DFT results

Task: estimate the r²SCAN+U+rVV10 result for CoFe2Br8 (C2/m).
Answer: distance to the next valence band of its spin 0.02 eV

Q: What does r²SCAN+U give for monoclinic Na₂TiV₂O₆ (C2/m, No. 12)?
A: The distance to the next valence band of its spin is 0.13 eV.